Computed values

When Li2UPuN4 (I-4m2) is calculated with r2SCAN shifted to the HSE06 gap, the refractive index at long wavelengths is 2.87, the electronic permittivity is 8.22, the refractive index at 589 nm is 3.31, the birefringence at long wavelengths is 0.079, the birefringence at 589 nm is 0.178 and the onset of direct absorption at 1 per μm is 2.34 eV. When tetragonal YNiRuGa₂ (I-4m2) is calculated with r²SCAN, the wavelength (dip in reflectance) is 410 nm and the reflectance (dip in reflectance) is 39 %. We ran r²SCAN on alpha-FeP₄ and found that its electrons per atom (filled shells, Fe 3d) is 7.1, its band centre from the valence band top (filled shells, Fe 3d) is -1.56 eV, its electrons per atom (filled shells, P 3p) is 3.4 and its band centre from the valence band top (filled shells, P 3p) is -4.60 eV. When a Cr (100)/PbZrO₃ (001) stack is calculated with r2SCAN+rVV10, the shortest distance across is 1.97 Å and the interface dipole is 1.64 eV. We ran r²SCAN on the Mössbauer signal from 119Sn nuclei in tetragonal Sr₂CaZn₃Sn₄ (P-4m2) and found that its mean isomer shift against CaSnO3 or SnO2 is 2.09 mm/s. When the (0001) surface of Mg2NCl (R-3m) is calculated with DD-RSH-CAM, as a correction to r2SCAN, the surface electron affinity by DD-RSH-CAM is 2.48 eV and the surface ionisation energy by DD-RSH-CAM at the most stable face is 7.03 eV. We ran r²SCAN on Ba3InAlGe2 (Imm2) and found that its electrons per atom (filled shells, Ba 5p) is 6.0, its band centre from the Fermi level (filled shells, Ba 5p) is -14.02 eV, its electrons per atom (filled shells, In 5s) is 1.2, its band centre from the Fermi level (filled shells, In 5s) is -5.75 eV, its electrons per atom (filled shells, In 5p) is 2.5 and its band centre from the Fermi level (filled shells, In 5p) is -2.38 eV. When LaPd2Sn2 (C2/m) is calculated with r²SCAN, the nearest neighbours (Pd–Sn) is 2.65 Å and the nearest neighbours (La–Pd) is 3.34 Å. When KAgSe (P4/nmm) (+1.8% shear strain between [001] and [110]) is calculated with r²SCAN, the lowest optical phonon at the zone centre (negative if imaginary) is 41.60 cm⁻¹. When rhombohedral La₂ZnHfO₆ (R-3) (on the lattice of La2ZnPtO6) is calculated with r²SCAN (remark: without LO-TO splitting), the highest zone-center phonon frequency is 762 cm⁻¹. We ran HSE06 on neutral Oᵢ in rhombohedral NaScBi₂O₆ (R3) (30-atom cell, from the pure elements) and found that its formation energy is 1.06 eV. We ran r²SCAN on tetragonal TaNi₉Ga₂ (P4/mmm) (remark: metallic, and in good metals electrons carry most of the heat) and found that its bulk over shear modulus is 2.16, its longitudinal sound speed is 5.82 km/s, its transverse sound speed is 3.11 km/s, its mean sound speed is 3.48 km/s, its Debye temperature is 460 K and its minimum lattice thermal conductivity is 1.3 W/(m K). We ran HSE06 on Al on Y's site in cubic Y2O3 (Ia-3) (remark: shallow levels aren't counted) and found that its highest stable charge is 2 e and its lowest stable charge is -1 e. We ran PBEsol on rhombohedral ordered In₀.₄Al₀.₆As₀.₆P₀.₄ (R3m) (-1% biaxial strain in the (0001) plane) and found that its volume is 23.5 Å³ per atom. We ran r2SCAN+rVV10 with HSE06 band edges on P on S's site in ZrS2 (R-3m) (site 6c at 0 0 0.38) and found that its zero phonon line (electron capture at charge 0) is 1.02 eV, its relaxation energy (electron capture at charge 0) is 0.39 eV, its mean phonon energy (electron capture at charge 0) is 32 meV, its lower bound on the Huang Rhys factor (electron capture at charge 0) is 12.4, its classical barrier to nonradiative capture (electron capture at charge 0) is 0.25 eV and its emission peak if radiative (electron capture at charge 0) is 0.63 eV. We ran evGW0@PBEsol on orthorhombic Al₄CO₄ (Cmc2₁) (-1% biaxial strain in the (001) plane) and found that its computed band gap is 6.01 eV. We ran PBEsol on monoclinic CoNiAl₂ (Cm) (on the lattice of PtNiAl2) and found that its net magnetic moment is 0.11 μB per atom. When CsKCaI4 (I4mm) is calculated with r2SCAN+rVV10, the mean electron effective mass is 0.62 electron masses. We ran r²SCAN on rhombohedral Eu₃GdAl₈ (R3m) and found that its formation energy is -0.47 eV per atom. When cubic Ta₂VIr (Fm-3m) is calculated with r²SCAN, the formation energy is -0.43 eV per atom. We ran r2SCAN+U on monoclinic Na₂Ni₂B₁₂O₂₁ (C2/c) and found that its electron density of states mass is 25 m_e, its effective density of conduction states at 300 K is 3.2e+21 per cm³, its distance to the next conduction band of its spin is 0.00 eV, its hole mass is 27 m_e, its hole density of states mass is 10 m_e and its effective density of valence states at 300 K is 8.1e+20 per cm³. When monoclinic BiMgVO₅ (P2₁/c) is calculated with r²SCAN, the distance to the next valence band is 0.00 eV. We ran r2SCAN+D3(BJ)-ATM on Te_I (site 1 of 2) in rhombohedral CsRb₂YI₆ (R3) (1 in 18) and found that its net spin moment of the cell is 1 μB and its largest spin moment on one atom is 0.585 μB. We ran r²SCAN on tetragonal FeCu₄Zn₅ (P4/mmm) and found that its field gradient Vzz (Fe) is 5.13 ×10²¹ V/m² and its field gradient's asymmetry (Fe) is 0.00. When rhombohedral La₂NiTiO₆ (R-3) is calculated with r2SCAN+U, the distance to the next valence band of its spin is 0.01 eV. When monoclinic NiZr₂Se₆ (C2/m) is calculated with r2SCAN+rVV10, the wavelength (dip in reflectance) is 480 nm and the reflectance (dip in reflectance) is 30 %. When orthorhombic CaYFe₂O₆ (Pmn2₁) is calculated with r2SCAN+U, the volume is 11.1 Å³ per atom. We ran r2SCAN with HSE06 band edges on Hᵢ in tetragonal Y₂Hf₂O₅Se₂ (I4/mmm) (in the growth that favours it most) and found that its formation energy with Fermi level in mid gap is 1.41 eV. When tetragonal VCo₃Pt₁₂ (P4/mmm) is calculated with r²SCAN, the sizes of spin moments (with spin-orbit coupling, V) is 1.35 μB, the sizes of spin moments (with spin-orbit coupling, Co) is 2.31 μB and the net spin moment (with spin-orbit coupling) is 10.19 μB per formula unit. We ran r²SCAN on Ba3Sr3InGa2 (P-62m) and found that its mean Bader basin volume (Ba) is 35.9 Å³, its mean Bader basin volume (Sr) is 26.1 Å³, its mean Bader basin volume (In) is 68.0 Å³ and its mean Bader basin volume (Ga) is 55.6 Å³. We ran r²SCAN on Ag2B2TeS2Se (C2) (+3.6% biaxial strain in the (001) plane, other dimensions held) (remark: without LO-TO splitting) and found that its highest zone-center phonon frequency is 616 cm⁻¹. When monoclinic Ti₂TeS₂ (P2₁/m) is calculated with HSE06, the computed band gap is 0.00 eV.